{"formula": "Hf3InC2 MAX phase", "xc": "the bands' velocities (r2SCAN, with PBEsol's spin-orbit correction)", "r2SCAN plasma frequency [eV]": 3.58}
{"formula": "ScNiSn", "sg": "Pnma", "xc": "DFT (r2SCAN)", "r2SCAN plasma frequency [eV]": 3.62, "line resistivity at 8 nm linewidth and 300 K (square cross-section, r2SCAN) [μΩ-cm]": 37.5, "ρ_ph(77 K) from Ziman's formula with r2SCAN [μΩ-cm]": 5.71, "r2SCAN Drude scattering time τ at room temperature [fs]": 11.7, "temperature coefficient of the phonon-limited resistivity at room temperature in r2SCAN [% per K]": 0.355, "r2SCAN electrical resistivity anisotropy ratio (max/min)": 1.79}